Within r2SCAN, Ho4AsS3 [Pm-3m] is found to have a conventional cell volume of 171.1 Å³, a number of formula units Z of 1 and a volume per atom of 21.39 Å³.
Hf2ZnAl3 [R-3m] was studied in PBEsol, where its cell volume (hexagonal axes, Z = 3) equals 299.3 Å³.
Within PBEsol, ordered Ba2GeN2BrI0.5Cl0.5 [P1] is found to have a unit-cell volume (14 atoms) of 389.0 Å³ and a volume per atom of 27.79 Å³.
Within HSE06, Pb4MgS4Se [R-3m] is found to have a cell volume V (hexagonal axes, Z = 3) of 757.6 Å³.
FeRh2In [P4/mmm] was studied in PBEsol, where its cell volume equals 58.46 Å³ and its number of formula units Z equals 1.
Within r2SCAN-L, Hf2GaC [P63/mmc] is found to have a unit-cell volume (8 atoms) of 129.4 Å³.
Within r2SCAN, Cs2MnF6 [Fm-3m] is found to have a unit cell volume (36 atoms) of 714.6 Å³ and a volume per atom of 19.85 Å³.
TiMo6 [Fmmm] was studied in PBEsol, where its volume of the unit cell equals 429.6 Å³ and its number of atoms in the cell equals 28.
Within PBE, RbAlGeO4 [P63] is found to have a cell volume V (Z = 2) of 233.0 Å³.
Hg2Zn2S3Se [P3m1] was studied in BLYP, where its cell volume equals 207.4 Å³, its number of formula units Z equals 1 and its volume per atom equals 25.92 Å³.
Within r2SCAN, CoNi4Si [Amm2] is found to have a volume of the conventional unit cell of 126.5 Å³, a number of formula units Z of 2 and a volume per atom of 10.54 Å³.
Within PBE, Pt3Zn3AlGe [Amm2] is found to have a unit-cell volume (Z = 2) of 242.8 Å³ and a volume per atom of 15.18 Å³.
Within SevenNet-0 (machine-learned potential), BaPbTi2O6 [Pmm2] (remark: doubtful: it relaxed to a cell whose proportions differ from the given one's by over 8%) is found to have a volume of the unit cell of 141.3 Å³ and a number of atoms in the cell of 10.
Sr2PtAuAl12 [I4/mmm] was studied in PBEsol+SOC, where its cell volume equals 636.6 Å³ and its number of formula units Z equals 2.
PbMgF4 [Pmn21] was studied in LDA, where its cell volume V equals 147.9 Å³ and its number of formula units Z equals 2.
Within PBE, In2AlAs3 [I-4m2] is found to have a cell volume (Z = 2) of 328.8 Å³ and a volume per atom of 27.40 Å³.
InSe [C2/m] was studied in r2SCAN+D3(BJ), where its unit cell volume (24 atoms) equals 704.8 Å³.
Na2In3Bi3 [P3m1] was studied in PBEsol, where its cell volume V equals 256.4 Å³ and its number of atoms in the cell equals 8.
Within r2SCAN, BaSr2Pd [Cmcm] is found to have a cell volume V of 670.5 Å³ and a number of formula units Z of 4.
LuCuSrSe3 [Cmcm] was studied in WC, where its unit cell volume (Z = 4) equals 553.0 Å³.
Within r2SCAN, CaPdO3 [Cmcm] is found to have a unit cell volume of 224.2 Å³ and a number of formula units Z of 4.
Within PBEsol, La8N4O3Se3 [Pm] is found to have a unit-cell volume of 389.2 Å³ and a number of formula units Z of 1.
Within r2SCAN, Ba3Zn2In2Ge4 [P-3m1] is found to have a unit-cell volume (Z = 1) of 308.4 Å³.
Within PBE, GeZr2O6 [Immm] is found to have a volume of the unit cell (18 atoms) of 191.5 Å³.
IrPtB [Fddd] was studied in r2SCAN, where its unit-cell volume equals 613.0 Å³, its number of formula units Z equals 16 and its volume per atom equals 12.77 Å³.
Within LDA, BaNbO3 [Pm-3m] is found to have a unit cell volume of 66.09 Å³, a number of formula units Z of 1 and a volume per atom of 13.22 Å³.
Within MACE-MPA-0 (machine-learned potential), KScRu2O6 [Amm2] is found to have a unit-cell volume (20 atoms) of 251.7 Å³.
Within r2SCAN+D3(BJ)-ATM, La6CO5 [C2/m] is found to have a conventional cell volume (Z = 2) of 421.6 Å³ and a volume per atom of 17.57 Å³.
InGa3Al2As6 [Pmm2] was studied in LDA, where its cell volume (12 atoms) equals 277.3 Å³.
Ca2CdH6 [I4/mmm] was studied in PBEsol, where its unit-cell volume (18 atoms) equals 195.9 Å³.
MgCr2O4 [Cmc21] was studied in CHGNet 0.3.0 (machine-learned potential), where its unit cell volume (Z = 4) equals 277.1 Å³.
Within PET-OMat-S+D3(BJ) (machine-learned potential), BiAgSe2 [P-421m] is found to have a cell volume (8 atoms) of 206.4 Å³.